1. A15 Ta$_{3}$Sn: optB88-vdW computed band-gap energy 0.00 eV [experiment: band gap = 0 eV (A15, a metal, no gap)]